Simulation summary

## C3 Si2 Sn3 (space group Fmm2), on the lattice of Ge3Si2C3
PET-MAD-S 1.6 (machine-learned potential) results
lowest optical phonon at the zone centre (negative if imaginary): 106.7 cm⁻¹